Simulation summary

| crystal | symmetry | method | result |
|---|---|---|---|
| Li2MgPb | P63/mmc | MACE-MPA-0 (machine-learned potential) | volume of the conventional unit cell (8 atoms) 181.7 Å³; volume per atom 22.72 Å³ |
| PbVNSb | P3m1 | DFT-PBEsol | cell volume V 81.32 Å³; number of formula units Z 1 |
| BiOCl | P4/ncc | r2SCAN+rVV10 | conventional cell volume 1247 Å³; number of formula units Z 20 |
| CaMn2Ge2 | I4/mmm | DFT-PBEsol | unit cell volume (Z = 2) 166.6 Å³ |
| Ba3Ni2F10 | Amm2 | DFT-r2SCAN | volume of the unit cell (Z = 2) 476.1 Å³ |
| β-GaAlO3 | - | DFT-PBEsol | unit-cell volume 197.8 Å³; number of atoms in the cell 20 |
| HfMoN2 | P-3m1 | r2SCAN+rVV10 | conventional cell volume (4 atoms) 43.34 Å³; volume per atom 10.84 Å³ |
| BaNi2P3 | P2_1/c | PET-OMat-S (machine-learned potential) | volume of the unit cell (Z = 4) 483.4 Å³ |
| LuHI2 | P6_3/mmc | rev-vdW-DF2 | unit-cell volume (Z = 2) 201.6 Å³; volume per atom 25.19 Å³ |
| Co3Ni3In2 | Fmmm | SevenNet-0 (machine-learned potential) | cell volume V (32 atoms) 420.7 Å³ |
| KNaZn2P2 | P-3m1 | DFT-HSE06 | cell volume 134.3 Å³; number of formula units Z 1; volume per atom 22.38 Å³ |
| Pt4GeSi3 | Pm | MACE-MPA-0 (machine-learned potential) | cell volume V 124.5 Å³; number of atoms in the cell 8 |